Q: What does r2SCAN+rVV10 give for SrPbSn₂Se₄ [P2/m]?
A: The volume of the conventional unit cell is 227.8 Å³ and the number of atoms in the cell is 8.

Q: What does PET-OMat-S+D3(BJ) (machine-learned potential) give for antifluorite Na2S [Fm-3m]?
A: The cell volume is 267.1 Å³, the number of atoms in the cell is 12 and the volume per atom is 22.26 Å³.

Q: What does DFT-r2SCAN give for Li₂AlO₂F [P3̄m1]?
A: The cell volume (Z = 2) is 95.52 Å³.

Task: estimate the DFT-r2SCAN result for TlAuF₄ [P4/mbm].
Answer: volume of the unit cell 220.7 Å³ and number of atoms in the cell 12